With r2SCAN+rVV10 and r2SCAN, we obtain for vacancy-ordered double perovskite cesium tellurium chloride (Fm-3m) an electron Fröhlich coupling constant of 2.98, a conduction-band polaron binding energy of 70 meV, a polaron mass for electrons of 1.1 m_0 and a mean polar LO phonon energy of 22 meV.